Calculated properties

Ba2Sc2Se5 (C2/m) was studied in DFT (r2SCAN), where its unit-cell volume (18 atoms) equals 505.3 Å³ and its volume per atom equals 28.07 Å³.

Within DFT (r2SCAN), BaCoIrAs2 (F222) is found to have a unit cell volume (Z = 4) of 409.1 Å³.

Within rev-vdW-DF2, WMo2SSe5 (Cm) is found to have a cell volume (Z = 2) of 362.2 Å³ and a volume per atom of 20.12 Å³.

Ge3SSe2Te3 (P3m1) was studied in r2SCAN+rVV10, where its unit cell volume equals 225.6 Å³, its number of atoms in the cell equals 9 and its volume per atom equals 25.07 Å³.